{"formula": "trigonal Be3HgS3Se", "sg": "P3m1, no. 156", "xc": "r²SCAN", "unit cell volume (Z = 1) [Å³]": 140.8}
{"formula": "LaCu2", "sg": "P6/mmm", "xc": "MACE-MPA-0 (machine-learned potential)", "unit-cell volume [Å³]": 63.28, "number of formula units Z": 1, "volume per atom [Å³]": 21.09}